First-principles data

formula & symmetry & system & theory & remark & result \\
\hline
trigonal LaPdSbO6 & #149 & - & r2SCAN & signs depend on the cell's orientation & piezoelectric strain constant d14 -4.5 pC/N; piezoelectric strain constant d22 -4.4 pC/N \\
rhombohedral Sc4MgCuGa2 & #166 & - & r2SCAN & - & formation enthalpy -0.45 eV atom⁻¹ \\
La2ScTaO7 & Imma & holes & HSE06 + spin-orbit coupling & - & Seebeck coefficient α for a doping density of 1e+18/cm³ at 900 K 774 μV/K; Seebeck coefficient α for a doping density of 1e+19/cm³ at 900 K 576 μV/K; Seebeck coefficient α for a doping density of 1e+20/cm³ at 900 K 378 μV/K; Seebeck coefficient α for a doping density of 1e+21/cm³ at 900 K 186 μV/K \\
monoclinic Li4Ni3SnO8 & #12 & - & r2SCAN+U shifted to the HSE06 gap & - & computed offset of the absorption onset above the band gap 0.29 eV; direct absorption edge (α = 10 μm⁻¹) 2.39 eV; 589 nm absorption coefficient due to k-conserving transitions 2.1 per μm; theoretical maximum power conversion efficiency of a 0.5 μm thick solar cell from direct absorption 18.5 % \\
trigonal Y2HfN3 & #164 & - & r2SCAN & - & unscreened Drude ħω_p 5.19 eV; smallest eigenvalue of the unscreened plasma frequency tensor 4.65 eV; ħω of the lowest plasmon 2.04 eV; width Δ(ħω) of the transparency band above the plasmon 0.72 eV; localized surface plasmon resonance quality factor −ε1/ε2 at 633 nm 1.4; percentage of solar radiation absorbed by an opaque slab 41 % \\
cubic BaSrGe & #216 & on the lattice of BaSrSi & HSE12 & - & computed bandgap 0.71 eV \\
monoclinic W2Ga2Al7 & #12 & - & optB86b-vdW & - & density of states within about 0.4 eV of the Fermi energy 0.371 states/eV per atom \\
rhombohedral Nb4MoS10 & #160 & - & r2SCAN+rVV10 & - & Vzz at the Mo nucleus -8.73 ×10²¹ V/m²; Mo-site field-gradient asymmetry parameter 0.00; magnitude of CQ(Mo) 4.65 MHz; position of the highest-frequency peak in the molybdenum NQR spectrum 1.39 MHz \\
tetragonal Mg2InTaN4 & #121 & - & r2SCAN & - & average volume of magnesium atoms by Bader partitioning 5.3 Å3; average volume of indium atoms by Bader partitioning 15.6 Å3; average volume of tantalum atoms by Bader partitioning 12.0 Å3; average volume of nitrogen atoms by Bader partitioning 17.9 Å3 \\
Ca3Ag4Bi4 & Immm & - & r2SCAN+rVV10 & - & worst-axis resistivity scaling figure of merit ρ0 × λ 86.2 ×10⁻¹⁶ Ω m² \\
rhombohedral FeRhF6 & #148 & - & HSE06 & - & computed smallest direct band-gap energy Eg,dir 3.16 eV \\
orthorhombic Ca9B2C4Cl8 & #63 & - & r2SCAN & - & E above hull 0.0 meV atom⁻¹; atomisation energy per atom 4.76 eV atom⁻¹; mass density 2.52 g/cm^3 \\
orthorhombic Ca4Au3In & #47 & - & r2SCAN & - & Ca–Au nearest-neighbor distance 3.06 Å; Ca–In nearest-neighbor distance 3.18 Å \\
YPd8Au2 & C2/m & - & r2SCAN & - & L* (CIELAB colour) 82; a* coordinate in CIELAB color space 0.00; CIELAB b* (+ yellow, − blue) 3; metric chroma C*ab 3 \\
orthorhombic MgNbB4 & #71 & spin-orbit: if heavy & isotropic Eliashberg theory in r2SCAN & - & r2SCAN superconducting transition temperature from isotropic Eliashberg theory including any spin-orbit correction 0.0 K \\
triclinic Ca4Ge4O11 & #1 & - & HSE06 & - & computed smallest direct band-gap energy Eg,dir 3.23 eV; computed band gap with SOC 3.08 eV \\